First-principles data

When rhombohedral Ca-Pd compound Ca2Pd17 [#166] is calculated with r²SCAN, the E_f is -0.21 eV/atom.
When cubic scandium platinum oxide Sc3PtO [#221] is calculated with MACE-MPA-0 (machine-learned potential), the E_f is -1.79 eV/atom.
When C30H30CoF6N6O2 [P-1] is calculated with r2SCAN+rVV10, the E_f is -0.28 eV/atom.
We ran r²SCAN on tetragonal Hf-Ti-Zn compound HfTi2Zn [#123] and found that its E_f is -0.09 eV/atom.
We ran r²SCAN on tetragonal Y-Zn compound Y8Zn [#139] and found that its E_f is 0.07 eV/atom.
We ran r2SCAN+rVV10 on tetragonal ordered Mg0.25Hg0.25Cd0.5S [#121] and found that its E_f is -0.85 eV/atom.
When LiCu3TiSe4 [P-43m] is calculated with r²SCAN, the E_f is -0.83 eV/atom.
We ran r²SCAN on tetragonal Sc5BTe4 [#87] and found that its E_f is -1.16 eV/atom.
When tetragonal strontium copper phosphide SrCu6P2 [#123] is calculated with r²SCAN, the E_f is -0.36 eV/atom.
When LuW2C3 [P63/mmc] is calculated with r²SCAN, the E_f is -0.26 eV/atom.
When tetragonal rubidium beryllium phosphide RbBe4P3 [#123] is calculated with r²SCAN, the E_f is -0.47 eV/atom.
We ran r²SCAN on tetragonal scandium silicide Sc3Si [#86] and found that its E_f is -0.50 eV/atom.
When tetragonal sodium thallium magnesium fluoride NaTlMg2F6 [#123] is calculated with r²SCAN, the E_f is -3.26 eV/atom.
We ran r²SCAN on MgZnSi2As4 [I-4] and found that its E_f is -0.34 eV/atom.
We ran HSE on tetragonal Ta-Mo compound Ta2Mo [#123] and found that its E_f is -0.15 eV/atom.
When monoclinic Ti-Ag-Al compound TiAgAl [#10] is calculated with r²SCAN, the E_f is -0.24 eV/atom.
We ran r²SCAN on r-BN [#160] and found that its E_f is -1.38 eV/atom. Experiment gives it a formation enthalpy of -247.6 kJ/mol, or -1.283 eV/atom (r-BN (rhombohedral), 298 K, derived from measured w-BN to r-BN transformation enthalpy, transformation enthalpy calorimetry).
When Co3Sn2Se2 [R-3m] is calculated with r²SCAN, the E_f is -0.11 eV/atom.
When Ca2Ta2O7 [C2/m] is calculated with WC (remark: doubtful: it includes the strain energy of another functional's geometry), the E_f is -3.15 eV/atom.
We ran r²SCAN on orthorhombic lanthanum magnesium silicide La3Mg4Si4 [#71] and found that its E_f is -0.51 eV/atom.
We ran r²SCAN on AgNi2Se3 [P-3m1] and found that its E_f is -0.28 eV/atom.
We ran r²SCAN on BaNb(PO4)2 [C2/m] and found that its E_f is -2.80 eV/atom.
When hexagonal tungsten zirconium germanide WZrGe2 [#187] is calculated with r2SCAN+SOC, the E_f is -0.09 eV/atom.
When orthorhombic ordered La2Y2Sn0.5Ge1.5C [#38] is calculated with GGA-PBEsol, the E_f is -0.73 eV/atom.